{"formula": "MoTi2", "sg": "I4/mmm", "xc": "LDA (VWN)", "electronic DOS in a window of about ±0.2 eV centered on the Fermi energy [states/eV per atom]": 1.667, "avg. Fermi velocity vF [10⁵ m/s]": 2.541}
{"formula": "Co2BiBP2O10", "sg": "P2_1/m", "xc": "r2SCAN+U", "TN [K]": 8.0, "molecular-field ordering temperature [K]": 12, "paramagnetic Curie temperature θp [K]": -1.9, "magnon energy bandwidth [meV]": 2.8, "maximum magnon propagation speed [km/s]": 0.81, "velocity of the slowest spin waves [km/s]": 0.45}
{"formula": "cubic FeCo(110) on top of cotunnite-type barium hydride (100)", "xc": "r2SCAN+rVV10", "minimum interfacial distance [Å]": 1.68, "interface dipole [eV]": 2.21}
{"formula": "Ag2GeTeO6", "sg": "P-31c", "xc": "r2SCAN", "silver electric field gradient (Vzz) [×10²¹ V/m²]": -2.10, "Ag quadrupolar asymmetry parameter ηQ": 0.00, "germanium electric field gradient (Vzz) [×10²¹ V/m²]": 1.18, "Ge quadrupolar asymmetry parameter ηQ": 0.00, "modulus of the germanium nuclear quadrupole coupling e²Qq/h [MHz]": 5.57, "highest NQR transition frequency for Ge [MHz]": 0.929}
{"formula": "Ni2Si (dinickel silicide)", "sg": "P4/nmm", "xc": "PBEsol", "basal-plane resistivity due to electron-phonon scattering at 300 K [μΩ-cm]": 17.29, "c-axis electron-phonon resistivity at 300 K [μΩ-cm]": 22.98, "λe-ph": 0.166, "electron MFP at 300 K [nm]": 15.23, "expt.": "Ni2Si (orthorhombic, Pnma): resistivity = 25 μΩ cm (approximate)"}
{"formula": "GaIrS", "sg": "Pmn21", "xc": "r2SCAN", "largest linear electro-optic coefficient [pm/V]": 3.98, "maximum electro-optic figure of merit n³r [pm/V]": 332, "largest electro-optic n³r normalised to the permittivity along the field [pm/V]": 13.3}
{"formula": "TiSrBaO4", "sg": "I4mm", "xc": "r2SCAN", "CBM effective mass [m₀]": 0.71}
{"formula": "Gd4AsSe3", "sg": "I4/mmm", "xc": "r2SCAN, with independent particles", "k (film, λ = 365 nm)": 0.83, "thin-film refractive index (n) at λ = 365 nm": 2.45}
{"formula": "ZnInLaTe3", "sg": "P2_1/m", "xc": "HSE06", "compression modulus [GPa]": 18}
{"formula": "Sn3S2Se4", "sg": "P-3m1", "case": "+1.5% biaxial strain in the (0001) plane", "xc": "PET-OMAD-S+D3(BJ) (machine-learned potential)", "remark": "doubtful: it relaxed to a cell whose proportions differ from the given one's by over 8%; without LO-TO splitting", "highest Γ-point phonon frequency [cm-1]": 303}
{"formula": "RhCo2", "sg": "C2/m", "case": "(001) slab", "xc": "r2SCAN", "work function [eV]": 4.52}
{"formula": "Co7Ni3", "sg": "C2/m", "case": "on the lattice of Ni3Cu7", "xc": "SOGGA11", "magnetization M [μB per atom]": 1.34}